DFT results

Within PBE+D3(BJ), Li [Fm-3m] is found to have a volume of the unit cell of 73.31 Å³ and a number of atoms in the cell of 4. Cs12Ag5Bi6InBr36 [C2/m] was studied in HSEsol, where its volume of the unit cell (120 atoms) equals 4289 Å³ and its volume per atom equals 35.74 Å³. Ca7Fe2O9 [Cm] was studied in r2SCAN+U, where its volume of the unit cell equals 464.4 Å³ and its number of formula units Z equals 2. rhombohedral LaIr3 [R-3m] was studied in r2SCAN meta-GGA, where its volume of the unit cell (hexagonal axes) equals 666.7 Å³ and its number of formula units Z equals 9. orthorhombic BaCd2Sb2 [Fmmm] was studied in MACE-MPA-0 (machine-learned potential), where its volume of the unit cell (20 atoms) equals 647.0 Å³ and its volume per atom equals 32.35 Å³. Within r2SCAN meta-GGA, TlMgSbBr6 [P-31c] is found to have a volume of the unit cell (Z = 2) of 631.7 Å³ and a volume per atom of 35.09 Å³. Within r2SCAN+rVV10, Pb2BiTaO6 [Pmm2] is found to have a volume of the unit cell of 165.4 Å³ and a number of formula units Z of 1. Ti4Ta4CrMo [P-1] was studied in HSE06 hybrid DFT, where its volume of the unit cell equals 166.9 Å³ and its number of atoms in the cell equals 10. Within DFT-LDA, monoclinic CsRbNa2Cd2O4 [Cm] is found to have a volume of the unit cell (20 atoms) of 361.0 Å³. hexagonal MgTiO2 [P6_3/mmc] was studied in r2SCANh, where its volume of the unit cell equals 74.08 Å³ and its number of atoms in the cell equals 8. Within r2SCAN meta-GGA, orthorhombic Ni2Pd6Te [Immm] is found to have a volume of the unit cell of 269.1 Å³ and a number of atoms in the cell of 18. Within PET-MAD-S 1.6 (machine-learned potential), orthorhombic Ti3PN [Cmcm] is found to have a volume of the unit cell (Z = 4) of 252.1 Å³ and a volume per atom of 12.61 Å³.